Calculated properties

We ran DFT (r2SCAN) on Mn3PtSb2 (I-42d) and found that its density is 8.44 g/cc, its E_coh is 3.80 eV atom⁻¹ and its electronic density of states at the Fermi level N(E_F) is 0.199 per eV per atom. Measurements on TaO(BO3) (behierite, I41/amd) find a density of 7.86 g/cm³. We ran r2SCAN+rVV10 on TaO(BO3) (Imma) and found that its density is 5.42 g/cc, its E_compound − E_competing phases is 152 meV per atom and its E_coh is 7.18 eV atom⁻¹. In the lab, MgGeN2 (Pna21) shows a density of 4.41 g/cm³ (X-ray density, X-ray powder diffraction). We ran r2SCAN+rVV10 on orthorhombic magnesium germanium nitride and found that its density is 4.44 g/cc, its E_compound − E_competing phases is -258 meV per atom and its E_coh is 4.66 eV atom⁻¹. We ran DFT (r2SCAN) on AgZn2F5 (C2/m) and found that its density is 5.23 g/cc, its E_compound − E_competing phases is 58 meV per atom and its E_coh is 3.46 eV atom⁻¹. Experimentally, CdPo (sphalerite, F-43m) has a density of 7.2 g/cm³. We ran DFT (r2SCAN) on CdPo (P63mc) and found that its density is 6.93 g/cc, its E_compound − E_competing phases is -215 meV per atom, its E_coh is 1.98 eV atom⁻¹ and its electronic density of states at the Fermi level N(E_F) is 0.00 per eV per atom. We ran DFT (r2SCAN) on K2AgI2Br (Immm) and found that its density is 3.920 g/cc, its mean nearest-neighbor separation is 3.101 Å, its lattice parameter a is 4.500 Å, its lattice constant b is 6.946 Å, its lattice constant c is 14.09 Å and its average Ag-site bond length (6 nearest neighbors) is 3.177 Å. When non-crystalline Hf0.51Sc0.32La0.17O1.755 is calculated with r2SCAN+rVV10 (remark: a learned potential made the glass), the density is 7.301 g/cc, the Young's modulus E is 125.089 GPa, the mean cation coordination number is 6.285, the average bond length d_avg is 2.182 Å and the formation energy is -3.771 eV atom⁻¹. When ZnBe3Se4 (I-42m) is calculated with DFT (r2SCAN), the density is 4.59 g/cc, the E_compound − E_competing phases is 15 meV per atom and the E_coh is 3.77 eV atom⁻¹. As measured, VOF3 (phase not stated) has a density of 2.459 g/cm³ (293 K, pycnometry). When vanadyl trifluoride (P21/c) is calculated with DFT (r2SCAN), the density is 3.03 g/cc, the E_compound − E_competing phases is -40 meV per atom and the E_coh is 4.90 eV atom⁻¹. When BaO3 (P-421m) is calculated with DFT (r2SCAN), the density is 5.28 g/cc, the E_compound − E_competing phases is 127 meV per atom and the E_coh is 4.06 eV atom⁻¹. We ran DFT (r2SCAN) on GaBF4 (I-42m) and found that its density is 2.83 g/cc, its E_compound − E_competing phases is 29 meV per atom and its E_coh is 4.71 eV atom⁻¹. We ran DFT (r2SCAN) on Th2AlSi2 (P4/mbm) and found that its density is 8.14 g/cc, its E_compound − E_competing phases is 63 meV per atom, its E_coh is 5.56 eV atom⁻¹ and its electronic density of states at the Fermi level N(E_F) is 0.60 per eV per atom. When SnBi3Sb6 (R3m) is calculated with r2SCAN+rVV10, the density is 7.67 g/cc, the E_compound − E_competing phases is 27 meV per atom, the E_coh is 2.77 eV atom⁻¹ and the electronic density of states at the Fermi level N(E_F) is 0.28 per eV per atom. We ran r2SCAN+rVV10 on amorphous La75Y13Al12 oxide (remark: a learned potential made the glass) and found that its density is 5.814 g/cc, its Young's modulus E is 83.646 GPa, its mean cation coordination number is 6.042, its average bond length d_avg is 2.376 Å and its formation energy is -3.641 eV atom⁻¹. When PdSiF6 (R-3m) is calculated with DFT-PBEsol (remark: doubtful), the density is 2.295 g/cc, the lattice parameter a is 10.64 Å and the average Si-site bond length (12 nearest neighbors) is 2.873 Å. When MnCo4 (I4/mmm) is calculated with DFT (r2SCAN), the density is 8.42 g/cc, the E_compound − E_competing phases is 18 meV per atom, the E_coh is 4.51 eV atom⁻¹ and the electronic density of states at the Fermi level N(E_F) is 0.76 per eV per atom. We ran DFT (r2SCAN) on Ba2AuIn7 (P4mm) and found that its density is 7.30 g/cc. When amorphous Si9Ge7Te62Se22 is calculated with r2SCAN+rVV10 (remark: a learned potential made the glass), the density is 5.01 g/cc. In the lab, BaB2O4 (R3c) shows a density of 3.85 g/cm³ (β, calculated from X-ray cell, X-ray diffraction). When beta-barium borate is calculated with DFT (r2SCAN), the density is 3.83 g/cc, the E_compound − E_competing phases is 8 meV per atom and the E_coh is 6.58 eV atom⁻¹. We ran DFT (r2SCAN) on ordered NbAs0.5P0.5 (Pmn21) and found that its density is 6.99 g/cc, its E_coh is 5.62 eV atom⁻¹ and its electronic density of states at the Fermi level N(E_F) is 0.369 per eV per atom. We ran DFT (r2SCAN) on BaZrTeO6 (P-31c) and found that its density is 5.15 g/cc, its E_compound − E_competing phases is 12 meV per atom and its E_coh is 5.54 eV atom⁻¹. We ran r2SCAN+rVV10 on AuSnSbTe3 (P21/m) and found that its density is 7.61 g/cc. We ran DFT (r2SCAN) on CuZn3InS5 (C2221) and found that its density is 4.39 g/cc, its E_compound − E_competing phases is 5 meV per atom and its E_coh is 3.39 eV atom⁻¹. We ran DFT (r2SCAN) on HfTi2B2C2 (R-3m) and found that its density is 7.48 g/cc, its E_compound − E_competing phases is 58 meV per atom, its E_coh is 7.20 eV atom⁻¹ and its electronic density of states at the Fermi level N(E_F) is 0.14 per eV per atom. We ran DFT (r2SCAN) on Rb6OTe2 (P-3m1) and found that its density is 3.873 g/cc, its mean nearest-neighbor separation is 2.957 Å, its lattice parameter a is 7.880 Å, its lattice constant c is 6.251 Å and its mean first-shell distance ⟨R⟩ for the Rb site is 2.728 Å. When non-crystalline Ge8In5Se18Te69 is calculated with r2SCAN+rVV10, the density is 5.447 g/cc, the Young's modulus E is 19.067 GPa, the average coordination number is 2.483 and the average bond length d_avg is 2.718 Å. When SnMoSe4 (I41md) is calculated with DFT (r2SCAN), the density is 5.778 g/cc, the mean nearest-neighbor separation is 2.499 Å, the lattice parameter a is 8.770 Å, the lattice constant c is 7.929 Å and the average Se-site bond length (3 nearest neighbors) is 2.636 Å. When non-crystalline As33Se37Te30 is calculated with r2SCAN+rVV10 (remark: a learned potential made the glass), the density is 4.937 g/cc, the Young's modulus E is 16.9 GPa, the average coordination number is 2.38, the average bond length d_avg is 2.542 Å and the formation energy is 0.0343 eV atom⁻¹. We ran r2SCAN+rVV10 on non-crystalline HfAlOxNy (Hf:Al = 52:48, O:N = 50:50) (remark: a learned potential made the glass) and found that its density is 7.28 g/cc. We ran DFT (r2SCAN) on B20 RhSn and found that its density is 10.75 g/cc, its E_compound − E_competing phases is 27 meV per atom, its E_coh is 4.81 eV atom⁻¹ and its electronic density of states at the Fermi level N(E_F) is 0.22 per eV per atom. When NiMn2O6 (P-31m) is calculated with r2SCAN+U+rVV10, the density is 4.77 g/cc and the E_compound − E_competing phases is 148 meV per atom. When YZn2AlGa (P2221) is calculated with DFT (r2SCAN), the density is 5.823 g/cc, the mean nearest-neighbor separation is 2.597 Å, the lattice parameter a is 5.774 Å, the lattice constant b is 10.83 Å and the lattice constant c is 5.769 Å.